When Al-doped Y2O3 glass (9 cation % Al) is calculated with r2SCAN with HSE06's shift (remark: a learned potential made the glass), the theoretical Tauc gap is 5.200 eV and the refractive index at 633 nm is 1.961.
When S-Ge-Se glass (19 at.% Ge and 6 at.% Se, balance S) is calculated with r2SCAN with HSE06's shift (remark: a learned potential made the glass; this method failed a lab check: Tauc gap, between like materials), the theoretical Tauc gap is 2.366 eV.